Computed values

formula, space group, system, measured, method, result
orthorhombic CdP2, -, -, "density 4.19 g/cm³ (α, single crystal, directly measured density)", r2SCAN+rVV10, crystal density 4.18 g/cm^3; E_compound − E_competing phases -28 meV per atom; atomization energy per atom 2.98 eV per atom
F2O2RbRu, "P4/mmm, No. 123", -, -, r2SCAN+rVV10, crystal density 4.79 g/cm^3; atomization energy per atom 4.45 eV per atom; DOS(E_F) 0.36 per eV per atom
GdKPd6, "P4/mmm, No. 123", -, -, DFT (r2SCAN), crystal density 9.73 g/cm^3; atomization energy per atom 3.98 eV per atom; DOS(E_F) 0.65 per eV per atom
Be2F8KLiNa2, "P-3m1, No. 164", -, -, DFT (r2SCAN), crystal density 2.79 g/cm^3; E_compound − E_competing phases 5 meV per atom; atomization energy per atom 4.66 eV per atom
Sr2Sb2O2Se3, C2/m, -, -, r2SCAN+rVV10, crystal density 5.42 g/cm^3; E_compound − E_competing phases -19 meV per atom; atomization energy per atom 4.29 eV per atom
FeNi2O6Ta, "R3, No. 146", -, -, r2SCAN+rVV10, crystal density 7.28 g/cm^3; E_compound − E_competing phases 34 meV per atom; atomization energy per atom 6.02 eV per atom
K2(NH3)H2, Cm, -, -, rev-vdW-DF2, crystal density 1.30 g/cm^3; E_compound − E_competing phases 31 meV per atom
Rh3Sn, "I4/mmm, No. 139", -, -, DFT (r2SCAN), crystal density 11.77 g/cm^3; E_compound − E_competing phases -9 meV per atom; atomization energy per atom 5.18 eV per atom; DOS(E_F) 0.64 per eV per atom
fluorite CaF2, -, +1.5% uniaxial strain along [001], "unstrained CaF2 (cubic, Fm-3m): density 3.18 g/cm³ (293 K)", DFT-PBEsol, crystal density 3.218 g/cm^3; average distance from each atom to its closest neighbor 2.356 Å; minimum first-shell coordination distance d_min of Ca 2.356 Å; maximum distance from Ca to its first-shell neighbors 2.356 Å; mean ε_trans -0.330 %
Cl2Eu2HfO4, "I4/mmm, No. 139", -, -, DFT (r2SCAN), crystal density 7.14 g/cm^3; E_compound − E_competing phases 75 meV per atom; atomization energy per atom 5.86 eV per atom
CuTiW2, "P4/nmm, No. 129", -, -, DFT-PBE, crystal density 13.12 g/cm^3; atomization energy per atom 6.51 eV per atom; DOS(E_F) 0.40 per eV per atom
La2Si6O15, R-3c, -, -, DFT (r2SCAN), crystal density 3.64 g/cm^3; atomization energy per atom 6.63 eV per atom